DFT results

r2SCAN predicts that Ba2AuSi3 (barium gold silicide) (Fmmm) (remark: metallic, and in good metals electrons carry most of the heat) has a Pugh's ratio B/G of 1.41, a speed of sound (longitudinal) of 4.55 km/s, a shear-wave speed cs of 2.75 km/s, an average sound velocity of 3.04 km/s, a TD of 304 K and a lower limit of lattice thermal conductivity of 0.63 W/mK.
r2SCAN gives Y3InN (yttrium indium nitride) (P6_3/mmc) (remark: metallic, and in good metals electrons carry most of the heat) a Pugh's ratio B/G of 1.52, a speed of sound (longitudinal) of 4.85 km/s, a shear-wave speed cs of 2.88 km/s, an average sound velocity of 3.19 km/s, a TD of 333 K and a lower limit of lattice thermal conductivity of 0.73 W/mK.
r2SCAN predicts that AgCuPS4 (I-4) (remark: metallic, and in good metals electrons carry most of the heat) has a Pugh's ratio B/G of 3.37, a speed of sound (longitudinal) of 4.12 km/s, a shear-wave speed cs of 1.90 km/s, an average sound velocity of 2.14 km/s, a TD of 228 K and a lower limit of lattice thermal conductivity of 0.57 W/mK.
r²SCAN+rVV10 gives Sr2ScGaTe5 (strontium scandium gallium telluride) (Cmc2_1) a Pugh's ratio B/G of 1.82, a speed of sound (longitudinal) of 3.44 km/s, a shear-wave speed cs of 1.94 km/s, an average sound velocity of 2.16 km/s, a TD of 203 K and a lower limit of lattice thermal conductivity of 0.41 W/mK.